Computed values

compound; space group; case; theory; result
Gd2CoZnAs2O2; P-4m2, #115; -; r2SCAN; "nearest-neighbour bond length d(Gd–O) 2.27 Å; nearest-neighbour bond length d(Co–As) 2.49 Å; nearest-neighbour bond length d(Zn–As) 2.49 Å"
Cr2Al3; P4132, #213; -; HSE06; theoretical VBM–CBM gap 0.00 eV
VS2F5; P1; -; HSE06; theoretical minimum vertical gap between the valence and conduction bands 0.95 eV
La10S19; P42/n, #86; (001) face, outermost layer 2 S, subsurface S; r2SCAN; surface formation energy 0.57 J m⁻²
berlinite (aluminium orthophosphate); -; nitrogen atom occupying an oxygen lattice site, Wyckoff position 6c at (0.16, 0.74, 0.78), growth conditions giving the defect its lowest formation energy; r2SCAN with HSE06 band edges; "energy of formation for net charge 0 with the electron chemical potential at the VBM 2.54 eV; energy of formation for net charge -1 with the electron chemical potential at the VBM 6.25 eV"
Ca3Pd2Au; P4/mmm, #123; -; r2SCAN; "imaginary part of the interband dielectric function at 3 eV 4.5; imaginary part of the interband dielectric function at 5 eV 4.0"
CaPd2Pt3; P6/mmm, #191; -; r2SCAN; electronic density of states N(EF) with SO coupling 0.59 per eV per atom
Cs2SeOF4; Cmcm, #63; -; r2SCAN; "electron effective mass along a 1.3 m₀; electron effective mass me* along the c direction 2.6 m₀; electron effective mass me* along the b direction 7.8 m₀"